Computed values

FeCo₃B₂ (#42)
functional: MACE-MPA-0 (machine-learned potential)
volume of the unit cell: 209.5 Å³
number of formula units Z: 4

ordered Na₀.₅Li₀.₅ScO₂ (#12)
functional: PBE
conventional cell volume: 180.7 Å³
number of atoms in the cell: 16

MnBO₃ (#14)
functional: r2SCAN+U
volume of the unit cell: 182.0 Å³
number of atoms in the cell: 20

ordered PbSe₀.₅S₀.₅ (#123)
functional: CAM-B3LYP
volume of the unit cell: 115.2 Å³
number of atoms in the cell: 4

BaCdOS (P63mc)
functional: SevenNet-0+D3(BJ) (machine-learned potential)
unit cell volume (8 atoms): 193.2 Å³

Ag₄Cu₃Al (#25)
functional: CHGNet 0.3.0 (machine-learned potential)
conventional cell volume (Z = 1): 123.3 Å³

Cr₃IrO₆F₂ (#65)
functional: r2SCAN
conventional cell volume (24 atoms): 245.0 Å³

C2/c FeSiO₃ clinopyroxene
functional: PBE
unit cell volume: 458.9 Å³
number of atoms in the cell: 40

Ag2Al (Fmmm)
functional: PBEsol
remark: doubtful
cell volume: 191.7 Å³
number of atoms in the cell: 12

CaHg2CdF6 (P4/nmm)
functional: PBEsol
volume of the conventional unit cell: 305.4 Å³
number of formula units Z: 2
volume per atom: 15.27 Å³

Pt₂Te₃ (#166)
functional: rev-vdW-DF2
unit-cell volume (hexagonal axes, 30 atoms): 726.0 Å³
volume per atom: 24.20 Å³

Mn3BiO8 (R-3m)
functional: MACE-MPA-0 (machine-learned potential)
unit cell volume (hexagonal axes, Z = 3): 483.8 Å³
volume per atom: 13.44 Å³